Computed values

compound; space group; case; functional; remark; result
ScZr; P-6m2; -; DFT-r2SCAN; -; "maximum local moment m_max 0.14 μ_B; volume magnetization μ_0M 0.07 T; unsigned degree of spin polarisation at E_F 3 %; energy of the lowest non-ferromagnetic order relative to the ferromagnetic state 4 meV per magnetic atom"
barium hexafluorohafnate; Cmme, #67; native F interstitial, Δμ at the growth limit of lowest defect ΔH_f; r²SCAN with HSE06 band edges; -; defect formation enthalpy with the Fermi energy at midgap -0.57 eV
MgW2Rh9; P4/mmm, #123; -; DFT-r2SCAN; -; "reflectance dip wavelength 610 nm; R_min at the reflectivity dip 64 %"
ilmenite-type MgGeO3; R-3; (11-26) surface; r²SCAN+rVV10; -; surface formation energy 1.6 J/m2
Ti6Ga2As; P-62m, #189; -; DFT-r2SCAN; -; bulk modulus 135 GPa
KCuZrSe3; Cmcm, #63; (011) surface, top layer Cu, then 2 Se, from the bulk band edges; DFT-HSE06; -; E_vac − E_CBM 4.2 eV
Rb6I2Br3; C2/m; -; r²SCAN+rVV10; -; "iodine electric field gradient (V_zz) 1.32 ×10²¹ V/m²; I quadrupolar asymmetry parameter η_Q 0.03; I NQCC (absolute value) 22.0 MHz; position of the highest-frequency peak in the iodine NQR spectrum 6.59 MHz"
PtSi2; Fm-3m; -; DFT-HSE06; -; lowest optical-branch frequency at the BZ center (negative for an imaginary mode) 262.2 1/cm
AgNbS3; Cmcm, #63; -; DFT-HSE06; -; "calculated minimum vertical gap between the valence and conduction bands 0.63 eV; calculated E_g (with SOC) 0.28 eV; calculated lowest direct energy gap with spin–orbit effects 0.63 eV"
Ca2Pd3GaAl4; P-4m2, #115; -; DFT-r2SCAN; -; "4d-projected electron count per Pd site in the occupied bands 9.4; centroid of the occupied Pd 4d PDOS (E_F = 0) -3.72 eV; 4s-projected electron count per Ga site in the occupied bands 1.1; centroid of the occupied Ga 4s PDOS (E_F = 0) -6.88 eV; 4p-projected electron count per Ga site in the occupied bands 2.6; centroid of the occupied Ga 4p PDOS (E_F = 0) -3.22 eV"
B2 ScIr; Pm-3m; -; DFT-r2SCAN; metallic, and in good metals electrons carry most of the heat; "electronic thermal conductivity from the Wiedemann–Franz law at 300 K 230 W/m-K; Pugh ratio (K/G) 2.16; longitudinal sound velocity 4.97 km/s; shear wave velocity 2.66 km/s; mean sound velocity v_m 2.97 km/s; T_D 347 K; lower limit of lattice thermal conductivity 0.88 W/m-K"
LaZnSn; P-6m2, #187; -; DFT-r2SCAN; -; "shortest Zn–Sn bond length 2.62 angstrom; shortest La–Zn bond length 3.16 angstrom; shortest La–Sn bond length 3.34 angstrom"